Calculated properties

crystal	space group	method	result
RbTl4Br5	P4/mmm	rev-vdW-DF2	net magnetization 0.00 μ_B/atom
GaAl₂AsN₄	I-42m	DFT-PBEsol	ρ 4.451 g/cm3; mean NN distance 1.947 Å; a-axis length 4.566 Å; cell length c 9.114 Å; As-site bond length averaged over the 4 nearest neighbours 2.148 Å